Simulation summary

Q: What does r²SCAN give for YPd4Ge2 [P42/mnm]?
A: The volume of the unit cell is 238.3 Å³ and the number of formula units Z is 2.

Q: What does HSE06+D3 give for KLa2Cl5 [I4/mcm]?
A: The volume of the unit cell is 814.7 Å³ and the number of formula units Z is 4.